Formula; Symmetry; Theory; Remark; Magnetic moment [μB per formula unit]
Pb2FeNbO6; Fm-3m; hybrid DFT (HSE06); not the ground state; 5.0